DFT results

TiFePt14 (space group P4/mmm), neutral Pt vacancy (site 5 of 5), 32-atom cell by vdW-DF-cx → mean density of states in a window of roughly ±0.4 eV centred on EF 1.051 states/eV per atom, spin polarization near the Fermi level -2.22 %, net spin magnetization integrated over the cell 8.583 μB, largest local spin magnetic moment μ_spin 3.222 μB